Calculated properties

With r2SCAN meta-GGA, we obtain for Mg$_2$RuSi [P6$_3$/mmc] a σ$_{abs}$/V for a small spherical nanoparticle in water at λ = 400–700 nm of 18 μm²/μm³ and a σ$_{abs}$/V for a small spherical nanoparticle in water at λ = 700–1350 nm of 6.6 μm²/μm³. Calculations on AgTaF$_6$(001) (P4$_2$/mcm) on CaO(100) (Fm-3m) with r2SCAN+rVV10 yield a work of separation of 0.88 J m-2, a shortest nearest-neighbour distance across the interface of 2.09 Å and a potential step due to the interface dipole of 0.73 eV. With r2SCAN meta-GGA, we obtain for monoclinic Cr$_3$Se$_4$ [C2/m] a maximum ρλ over the transport axes of 76.5 ×10⁻¹⁶ Ω m² and a current spin polarization of 100 %. With r2SCAN meta-GGA, we obtain for Rh$_3$Zn [C2/m] a partial DOS of Rh 4d states at E$_F$ per eV and Rh atom of 1.22 and a partial DOS of Zn 3d states at E$_F$ per eV and Zn atom of 0.029. Calculations on LaCuOSe(101) (P4/nmm) on top of AlN(10-10) (P6$_3$mc) with r2SCAN+rVV10 with HSE06 band edges yield a valence band lineup (LaCuOSe measured from AlN) of 2.24 eV and a conduction band lineup (LaCuOSe measured from AlN) of -0.777 eV. Calculations on ZnS(110) (F-43m) on top of Si(110) (Fd-3m) with r2SCAN+rVV10 with HSE06 band edges yield a valence band lineup (ZnS measured from Si) of -1.61 eV and a conduction band lineup (ZnS measured from Si) of 0.676 eV. Measurements on the interface of Si with ZnS find a valence band offset of 0.7 eV (in size, (111) face). Calculations on Al2Si2O5(OH)4 [Cc] with r2SCAN with spin–orbit coupling yield a valence-band spin splitting of 0.00 meV and a spin-orbit-induced spin splitting in the conduction band of 0.00 meV. With r2SCAN meta-GGA, we obtain for a (11-22)-oriented surface of SrCo$_2$F$_6$ [P-31m] a surface energy per unit area of 0.61 J m-2. With RPBE, we obtain for CoNb$_2$S$_6$ [P-3m1] (remark: on (0001)) a DFT-RPBE potential of zero charge (pzc) of 1.24 V and a C$_{dl}$ (RPBE) of 11.4 μF/cm². Calculations on Rb$_2$Pu$_2$TiS$_6$ [C2/m] with r2SCAN+rVV10 yield an average volume per atom of 27.9 Å3/atom. With r2SCAN with HSE06 band edges, we obtain for antisite Ge on the Cu sublattice (GeCu) in wurtzite-stannite Cu$_2$HgGeS$_4$ (in the growth that favours it most) (remark: further charges may be stable) a formation energy with the Fermi level at midgap of 1.50 eV. Calculations on MgInSn$_3$ [Ama2] with r2SCAN meta-GGA yield a stiffness matrix element C$_{11}$ of 57.8 GPa, a stiffness matrix element C$_{12}$ of 25.7 GPa, a stiffness matrix element C$_{13}$ of 23.2 GPa, a stiffness matrix element C$_{22}$ of 69.8 GPa, a stiffness matrix element C$_{23}$ of 34.3 GPa and a stiffness matrix element C$_{33}$ of 59.3 GPa.